First-principles data

r2SCAN+rVV10 predicts that HgCdS2 in Pmn21 (at 300 K) has a cubic-to-harmonic force ratio in percent at classical thermal displacements of 26, a four-phonon scattering as a percentage of all scattering of heat-carrying phonons of 37 and a percentage contribution of tunneling to thermal conductivity of 13.
r2SCAN gives AuGeAs in C2, no. 5 (evaluated at temperature T = 300 K) a cubic-to-harmonic force ratio in percent at classical thermal displacements of 15, a four-phonon scattering as a percentage of all scattering of heat-carrying phonons of 8 and a percentage contribution of tunneling to thermal conductivity of 0.00.
r2SCAN+rVV10 predicts that AgInSiSe4 in I-4 (at 600 K) has a cubic-to-harmonic force ratio in percent at classical thermal displacements of 27, a four-phonon scattering as a percentage of all scattering of heat-carrying phonons of 26 and a percentage contribution of tunneling to thermal conductivity of 12.
r2SCAN predicts that Sr₄PtO₆ in R3̄c, no. 167 (evaluated at temperature T = 300 K) has a cubic-to-harmonic force ratio in percent at classical thermal displacements of 17, a four-phonon scattering as a percentage of all scattering of heat-carrying phonons of 5 and a percentage contribution of tunneling to thermal conductivity of 9.
r2SCAN+rVV10 gives CdZnTeSe in I2₁2₁2₁, no. 24 (evaluated at temperature T = 300 K) a cubic-to-harmonic force ratio in percent at classical thermal displacements of 23, a four-phonon scattering as a percentage of all scattering of heat-carrying phonons of 20 and a percentage contribution of tunneling to thermal conductivity of 2.
r2SCAN+U gives BaCo4Sb2O12 in I4/m (at 600 K) a cubic-to-harmonic force ratio in percent at classical thermal displacements of 17, a four-phonon scattering as a percentage of all scattering of heat-carrying phonons of 10 and a percentage contribution of tunneling to thermal conductivity of 10.
r2SCAN predicts that CrIr₃ in Pm3̄m, no. 221 (evaluated at temperature T = 600 K) has a cubic-to-harmonic force ratio in percent at classical thermal displacements of 19, a four-phonon scattering as a percentage of all scattering of heat-carrying phonons of 17 and a percentage contribution of tunneling to thermal conductivity of 3.
r2SCAN+U gives Ba2MnTaO6 in I4/mmm (at 300 K) a cubic-to-harmonic force ratio in percent at classical thermal displacements of 15, a four-phonon scattering as a percentage of all scattering of heat-carrying phonons of 7 and a percentage contribution of tunneling to thermal conductivity of 5.
r2SCAN gives gamma-Y2Si2O7 in P21/c (at 300 K) a cubic-to-harmonic force ratio in percent at classical thermal displacements of 13, a four-phonon scattering as a percentage of all scattering of heat-carrying phonons of 13 and a percentage contribution of tunneling to thermal conductivity of 7.
r2SCAN+U predicts that NaFeGe2O6 in C2/c (at 600 K) has a cubic-to-harmonic force ratio in percent at classical thermal displacements of 22, a four-phonon scattering as a percentage of all scattering of heat-carrying phonons of 28 and a percentage contribution of tunneling to thermal conductivity of 39.
r2SCAN+U gives Sm₂MnTiO₆ in P2₁/c, no. 14 (evaluated at temperature T = 600 K) a cubic-to-harmonic force ratio in percent at classical thermal displacements of 21, a four-phonon scattering as a percentage of all scattering of heat-carrying phonons of 15 and a percentage contribution of tunneling to thermal conductivity of 30.
r2SCAN gives tetragonal yttrium pyrogermanate (evaluated at temperature T = 600 K) a cubic-to-harmonic force ratio in percent at classical thermal displacements of 21, a four-phonon scattering as a percentage of all scattering of heat-carrying phonons of 15 and a percentage contribution of tunneling to thermal conductivity of 32.
r2SCAN+U gives SrMo₃O₆(PO₄)₂ in P2₁/m, no. 11 (evaluated at temperature T = 600 K) a cubic-to-harmonic force ratio in percent at classical thermal displacements of 20.
r2SCAN gives Ca3Mg2Cu2As4 in P-3m1 (at 600 K) a cubic-to-harmonic force ratio in percent at classical thermal displacements of 28, a four-phonon scattering as a percentage of all scattering of heat-carrying phonons of 12 and a percentage contribution of tunneling to thermal conductivity of 11.
r2SCAN+rVV10 predicts that ordered Ga₀.₂₅Al₀.₇₅Sb in P4̄3m, no. 215 (evaluated at temperature T = 300 K) has a cubic-to-harmonic force ratio in percent at classical thermal displacements of 17, a four-phonon scattering as a percentage of all scattering of heat-carrying phonons of 17 and a percentage contribution of tunneling to thermal conductivity of 0.00.
r2SCAN gives CrThS₃ in Pnma, no. 62 (evaluated at temperature T = 300 K) a cubic-to-harmonic force ratio in percent at classical thermal displacements of 17, a four-phonon scattering as a percentage of all scattering of heat-carrying phonons of 20 and a percentage contribution of tunneling to thermal conductivity of 15.
r2SCAN predicts that Zn₂AlO₂N in Cmc2₁, no. 36 (evaluated at temperature T = 600 K) has a cubic-to-harmonic force ratio in percent at classical thermal displacements of 24, a four-phonon scattering as a percentage of all scattering of heat-carrying phonons of 13 and a percentage contribution of tunneling to thermal conductivity of 3.
r2SCAN+rVV10 gives Tb6OsI10 in P-1 (at 300 K) a cubic-to-harmonic force ratio in percent at classical thermal displacements of 18, a four-phonon scattering as a percentage of all scattering of heat-carrying phonons of 8 and a percentage contribution of tunneling to thermal conductivity of 9.
r2SCAN predicts that B in Pnnm (at 300 K) has a cubic-to-harmonic force ratio in percent at classical thermal displacements of 13, a four-phonon scattering as a percentage of all scattering of heat-carrying phonons of 11 and a percentage contribution of tunneling to thermal conductivity of 1.
r2SCAN gives scheelite-type scandium vanadate (evaluated at temperature T = 300 K) a cubic-to-harmonic force ratio in percent at classical thermal displacements of 14, a four-phonon scattering as a percentage of all scattering of heat-carrying phonons of 4 and a percentage contribution of tunneling to thermal conductivity of 13.
r2SCAN+U gives Ni₂Mn₃O₈ in C2/m, no. 12 (evaluated at temperature T = 300 K) a cubic-to-harmonic force ratio in percent at classical thermal displacements of 14, a four-phonon scattering as a percentage of all scattering of heat-carrying phonons of 3 and a percentage contribution of tunneling to thermal conductivity of 1.
r2SCAN predicts that AlSnO(BO3) in Pnma (at 300 K) has a cubic-to-harmonic force ratio in percent at classical thermal displacements of 12, a four-phonon scattering as a percentage of all scattering of heat-carrying phonons of 4 and a percentage contribution of tunneling to thermal conductivity of 6.
r2SCAN gives PrAlO3 in R-3c (at 300 K) a cubic-to-harmonic force ratio in percent at classical thermal displacements of 12, a four-phonon scattering as a percentage of all scattering of heat-carrying phonons of 9 and a percentage contribution of tunneling to thermal conductivity of 7.
r2SCAN+rVV10 predicts that K₃Y₂ScS₆ in C2/m, no. 12 (evaluated at temperature T = 600 K) has a cubic-to-harmonic force ratio in percent at classical thermal displacements of 25, a four-phonon scattering as a percentage of all scattering of heat-carrying phonons of 11 and a percentage contribution of tunneling to thermal conductivity of 13.